First-principles data

Ca2Pt2In3Ge [Cm] was studied in r²SCAN, where its C44 equals 62.9 GPa, its C55 equals 41.4 GPa, its C66 equals 33.7 GPa, its C15 equals -1.9 GPa, its C25 equals 4.2 GPa and its C35 equals -0.8 GPa.
SrLaSeS [R3m] was studied in r2SCAN+rVV10, where its La quadrupolar coupling magnitude equals 0.378 MHz, its highest-frequency La NQR line equals 0.081 MHz, its Vzz(Se) equals 0.94 ×10²¹ V/m², its Se-site field-gradient asymmetry parameter equals 0.00, its Vzz(S) equals -0.24 ×10²¹ V/m² and its S-site field-gradient asymmetry parameter equals 0.00.
Ni₉ZnSi₂ (nickel zinc silicide) [P4/mmm] was studied in r²SCAN, where its width of the hyperbolic region equals 0.00 eV and its mean interband ε″ (800–2500 nm) equals 61.
Within MS0, V₂Ti₂O₇ (vanadium titanium oxide) [C2/m] (remark: doubtful: it includes the strain energy of another functional's geometry) is found to have a ΔHf of -2.97 eV/atom.
La₂NI₃ [Cmme] was studied in vdW-DF-cx, where its ΔHf equals -1.62 eV/atom.
BaSr₂O₃ (barium strontium oxide) [Immm] was studied in r²SCAN, where its hole effective mass along b equals 0.33 m0.
Within PBEsol, CrVZrN₃ (chromium vanadium zirconium nitride) [P3m1] (biaxial ε∥ = +0.75%, (0001) plane) is found to have a magnetic moment per atom of 0.38 μB/atom.
Within r2SCAN+rVV10, ordered ZnTe₀.₂Se₀.₈ [I4̄] is found to have a magnetic moment per atom of 0.00 μB/atom.
Within HSE06, LaZnBiO [P4/nmm] is found to have an optical dielectric constant of 11.4, a refractive index of 3.37, a birefringence of 0.637, a reflectivity below the band gap of 0.294 and an αel of 16.5 Å³ per formula unit.
Within HSE06, V_H in Li₂HPO₃·H₂O [P2₁/c] (4e Wyckoff site, (x, y, z) = (0.08, 0.74, 0.25)) is found to have a charge-state transition level (0/+1) referenced to the VBM of 1.24 eV, a donor ionization energy (0/+1) of 6.67 eV, an acceptor ionization energy (-1/0) of 2.36 eV and a charge-state transition level (-1/0) under the CBM of 5.55 eV.
Within r2SCAN with HSE06 band edges, F_O in Sr₃MoO₆ (strontium molybdenum oxide) [P2₁/c] (lattice site 4e (0.4, 0.24, 0.06), growth environment where the defect forms most readily) (remark: further charges may be stable) is found to have a defect formation energy E^f for a mid-gap Fermi level of -1.01 eV.
Within r²SCAN, Ba2PtCuZn6 [R-3m] is found to have a Ba 5p orbital occupancy per atom of 6.0, a mean energy of the filled barium 5p states measured from the Fermi level of -14.09 eV, a Pt 5d orbital occupancy per atom of 9.4, a mean energy of the filled platinum 5d states measured from the Fermi level of -3.58 eV, a Cu 3d orbital occupancy per atom of 9.8 and a mean energy of the filled copper 3d states measured from the Fermi level of -3.28 eV.
Within r2SCAN+rVV10 with HSE06 band edges, Hᵢ in CsErCdTe₃ (cesium erbium cadmium telluride) [Cmcm] (in the growth environment that most promotes this defect) (remark: further charges may be stable) is found to have a defect formation energy E^f for a mid-gap Fermi level of 1.82 eV.
Within SevenNet-0 (machine-learned potential), Bi₂InSbTe₆ [Cm] (remark: doubtful: it includes the strain energy of another functional's geometry) is found to have a ΔHf of -0.25 eV/atom.
andalusite-type Al₂GeO₅ was studied in HSE06, where its average volume per atom equals 11.3 Å³ per atom.
Sr₃Cu₂P₄ (strontium copper phosphide) [C2/m] was studied in r²SCAN, where its C11 equals 108 GPa, its C12 equals 29.5 GPa, its C13 equals 33.6 GPa, its C22 equals 168 GPa, its C23 equals 34.6 GPa and its C33 equals 95.0 GPa.